Cs2LiScCl6 (R-3m), barium at the cesium position (Ba_Cs), 6c site (0, 0, 0.13), most favorable growth conditions for this defect by r2SCAN+rVV10 with HSE06 band edges (remark: further charges may be stable) -> formation energy with Fermi level at valence band top (charge +1) -4.16 eV, formation energy with Fermi level at valence band top (charge 0) 0.08 eV
C10H7F2MnO2 (P-1) by r2SCAN+rVV10 -> net moment 0.00 μB/atom
gallium mononitride (P42/mnm) by r²SCAN -> energy relative to the wurtzite structure 56.52 meV/atom
Ca3Ag8Al (R3m) by r²SCAN -> width of hyperbolic range 0.00 eV, mean interband ε2 from 800 to 2500 nm 51
La2GaAl3 (Pmm2) by r²SCAN -> states at the Fermi level per eV per atom of its element (La 5d) 0.93, states at the Fermi level per eV per atom of its element (La 4f) 0.054, states at the Fermi level per eV per atom of its element (Ga 4s) 0.010, states at the Fermi level per eV per atom of its element (Ga 4p) 0.23, states at the Fermi level per eV per atom of its element (Al 3p) 0.24
Cs2SrBrCl3 (Immm) by r2SCAN+rVV10 -> quadrupole coupling size (Sr) 17.2 MHz, highest NQR line (Sr) 2.78 MHz, field gradient Vzz (Br) -2.44 ×10²¹ V/m², field gradient's asymmetry (Br) 0.92, quadrupole coupling size (Br) 18.2 MHz, highest NQR line (Br) 10.3 MHz
CaPt(PO4)2 (P-3) by r²SCAN -> bulk modulus 74 GPa
Ga2Si2O7 (C2/m), uniaxial strain ∥ [001]: -2.4% by HSE -> calculated band gap 5.67 eV
Li6Zr2O7 (C2/c) by r2SCAN + SOC -> valence spin splitting 0.00 meV, valence spin splitting coefficient α 0.00 eV Å, conduction spin splitting 0.00 meV, conduction spin splitting coefficient α 0.00 eV Å
CaCu4Sb2 (P42/mnm) by r²SCAN -> density 7.035 g/cm³, mean distance to the nearest neighbour 2.652 Å, lattice constant a 7.840 Å, lattice constant c 4.130 Å, mean distance from the Sb site to its 6 nearest neighbours 2.647 Å
rock-salt YP (Fm-3m) by r²SCAN -> strongest Raman line efficiency 0 ×10⁻⁹ per cm per sr, total Raman efficiency 0 ×10⁻⁹ per cm per sr
D019 Ni3Sn by PBEsol + SOC -> highest phonon energy 34 meV